[DFT-PBEsol] Nb2SrCaO6 [P4/mmm, no. 123]: volume of the unit cell = 127.9 Å³, number of formula units Z = 1, volume per atom = 12.79 Å³
[MACE-MPA-0 (machine-learned potential)] RuSnSr2O6 [C2/m, no. 12]: volume of the unit cell (Z = 2) = 265.4 Å³
[B3LYP] W8Ba7TlO32 [I-4, no. 82]: volume of the unit cell = 1658 Å³, number of formula units Z = 2
[DFT (r2SCAN)] FeSi2 [Fm-3m, no. 225]: volume of the unit cell = 152.6 Å³, number of atoms in the cell = 12, volume per atom = 12.71 Å³